r²SCAN+rVV10 predicts that trigonal GaIn₃N₃Sb (P3m1) has a volume of the unit cell of 147.0 Å³ and a number of formula units Z of 1.

SevenNet-l3i5 (machine-learned potential) predicts that hexagonal InCu₂AgNi₂ (P6̄m2) has a unit cell volume (6 atoms) of 85.06 Å³ and a volume per atom of 14.18 Å³.